Q: What does DFT (r2SCAN) give for Na6IrO6 (space group R-3)?
A: The modulus of elasticity in shear is 34.5 GPa, the tensile modulus is 83.8 GPa, the lateral contraction ratio ν is 0.21, the theoretical density is 4.27 g/cc, the B is 44.4 GPa and the universal anisotropy is 1.6.

Q: What does r²SCAN+rVV10 give for As2Se5 (space group Cc)?
A: The net spin moment is 0.00 Bohr magnetons per atom.